DFT results

According to r2SCAN+rVV10 with HSE06 band edges, a Sb-on-As substitution in InAs (indium monoarsenide) (at the chemical potential limit most favorable to the defect) has a formation energy E_f of the defect with charge 0 for a Fermi level at the top of the valence band of 0.18 eV.
At the r2SCAN with HSE06 band edges level, a Si-on-Ga substitution in Ga(IO3)3 (gallium(III) iodate) in P6_3, hexagonal (at the chemical potentials of the host's decomposition phases) (remark: further charges may be stable) shows a formation energy E_f of the defect with charge +1 for a Fermi level at the top of the valence band of -0.40 eV.
At the r2SCAN with HSE06 band edges level, Li on Zn's site in BeZnGe2As4 in I-4 (in the growth that favours it most) shows a formation energy E_f of the defect with charge 0 for a Fermi level at the top of the valence band of 0.94 eV and a formation energy E_f of the defect with charge -1 for a Fermi level at the top of the valence band of 0.96 eV.
According to r2SCAN with HSE06 band edges, Sr on Na's site in NaBH4 in P42/nmc (in equilibrium with the phases into which the crystal would decompose) has a formation energy E_f of the defect with charge +1 for a Fermi level at the top of the valence band of -3.54 eV, a formation energy E_f of the defect with charge 0 for a Fermi level at the top of the valence band of 2.92 eV, a formation energy E_f of the defect with charge -1 for a Fermi level at the top of the valence band of 10.02 eV and a formation energy E_f of the defect with charge -2 for a Fermi level at the top of the valence band of 18.34 eV.